Calculated properties

Sc3MoN4 (P2/c) by Boltzmann equation in the hybrid HSE06 (remark: without scattering by spins) → ratio of largest to smallest principal lattice thermal conductivity at room temperature from the phonon Boltzmann equation at the HSE06 level 1.61, κL along the lowest-κ direction at room temperature (HSE06, BTE) 7.94 W/mK, average lattice thermal conductivity at room temperature from the Boltzmann transport equation (HSE06) 10.49 W/mK
Ca₅Ge₂As₂ (No. 64) by r2SCAN+rVV10 → germanium electric field gradient (Vzz) 0.56 ×10²¹ V/m², EFG asymmetry parameter η at the Ge site 0.37, Ge quadrupolar coupling constant CQ (absolute value) 2.66 MHz, highest nuclear quadrupole resonance frequency of germanium 0.438 MHz, arsenic electric field gradient (Vzz) 1.48 ×10²¹ V/m², EFG asymmetry parameter η at the As site 0.51
Pt(111) on Bi2O3(−101) (bismite structure) by r2SCAN+rVV10 with HSE06 band edges → electron barrier height 1.94 eV
LaAg₃Al₂ (No. 191) by r²SCAN (remark: has imaginary modes; without LO-TO splitting) → highest optical phonon frequency at Γ 272 cm^-1
Y3Pt8Cu (Cm), neutral Cu-on-Pt antisite (site 1 of 4), 36-atom cell by HSE → density of states within about 0.4 eV of the Fermi energy 0.416 states/eV per atom
Fm-3m BaF2(111) on Fm-3m TiC(100) by r2SCAN+rVV10 (remark: this method missed its lab check) → clamped-ion relative permittivity of the film in the thickness direction 2.30
antifluorite Mg2Ge (Fm-3m), temperature: 600, bands: hse06, carriers: electrons, doping: 19 by AMSET without the carriers' screening of phonons (r2SCAN's bands fitted to HSE06's, with spin-orbit coupling) → relative contribution of polar optical phonons to electron scattering in the pure crystal at 600 K 84 %, electron POP scattering rate at 600 K (undoped crystal) 53.9 per ps, S (AMSET, ne = 10¹⁹ cm⁻³, T = 600 K) -302 μV/K
WTeO₆ (No. 148) by r²SCAN → shear modulus 109 GPa, Young's modulus 226 GPa, Poisson ratio 0.03, crystal density 6.95 g/cc, bulk modulus −V(∂P/∂V) 69.4 GPa, Ranganathan–Ostoja-Starzewski anisotropy index 2.3
Ti₂FeCoSb₂ (No. 160) by PET-OMat-S (machine-learned potential) → G_Hill 55.68 GPa, VRH-averaged elastic modulus E 145.4 GPa, c11 195.7 GPa, c12 84.66 GPa, c13 94.41 GPa, c33 186.6 GPa
BaRh₂Ga₂ (No. 70) by r²SCAN → gallium electric field gradient (Vzz) 12.0 ×10²¹ V/m², EFG asymmetry parameter η at the Ga site 0.79, Ga quadrupolar coupling constant CQ (absolute value) 49.5 MHz, highest nuclear quadrupole resonance frequency of gallium 27.2 MHz
HfMnCrO₆ (No. 149), on the lattice of TiMnCrO6 by r²SCAN → net magnetic moment μ 0.56 μB per atom
La₃SmCr₄O₁₂ (No. 6) by r2SCAN+U (remark: 4f levels left out) → computed band gap 2.92 eV
ordered ZnSnSb₁.₅As₀.₅ (No. 5) by r2SCAN+rVV10 → Zn-projected ⟨ωph⟩ 143 cm^-1, Sn-projected ⟨ωph⟩ 129 cm^-1, Sb-projected ⟨ωph⟩ 124 cm^-1, As-projected ⟨ωph⟩ 167 cm^-1
AlGeO3 (P-31m) by MS-PBEl → hole effective mass (harmonic mean over directions) 0.673 m_0
V₅Ir (No. 65) by r²SCAN → Fermi-level DOS projected onto V 3d orbitals (per eV per V atom) 0.66, Fermi-level DOS projected onto Ir 5d orbitals (per eV per Ir atom) 0.20
Mg₃ZrCo₈ (No. 156) by r²SCAN → Zr local moment -0.42 μ_B
KTlOsF₆ (No. 5) by r²SCAN → E_above_hull 63 meV per atom, atomisation energy per atom 4.02 eV per atom, crystal density 5.11 g/cc, formation enthalpy with spin-orbit coupling -2.190 eV per atom
CsIn₂ (No. 74) by r²SCAN → average volume per atom 36.6 Å^3/atom
WMo₂IrO₈ (No. 10) by LAK (remark: doubtful: it includes the strain energy of another functional's geometry) → formation enthalpy -1.82 eV per atom
YAg₈Al₄ (No. 139) by r²SCAN → real permittivity ε′ at 633 nm -11, absorptive part ε2 of the complex permittivity for 633 nm light 14
ScNbFe2 (Fm-3m) by r²SCAN → Néel temperature 539 K, mean-field transition temperature TMF 722 K, magnon energy bandwidth 417 meV, spin-wave velocity vsw (maximum) 78 km/s, minimum spin-wave velocity 58 km/s
K2S2O7 (C2/c) by r²SCAN → mean onsite force constant of the potassium atoms 39 N/m, mean onsite force constant of the sulfur atoms 1249 N/m, mean onsite force constant of the oxygen atoms 380 N/m
NaRhZrO₄ (No. 74), Nb on the Zr site by r2SCAN with HSE06 band edges → ZPL (h⁺ capture at q = 0) 1.91 eV, classical barrier height Eb for nonradiative h⁺ capture at q = 0 0.07 eV
FeCoB (No. 69) by r²SCAN → Fermi-level DOS projected onto Fe 3d orbitals (per eV per Fe atom) 0.53, Fermi-level DOS projected onto Co 3d orbitals (per eV per Co atom) 0.81, Fermi-level DOS projected onto B 2p orbitals (per eV per B atom) 0.11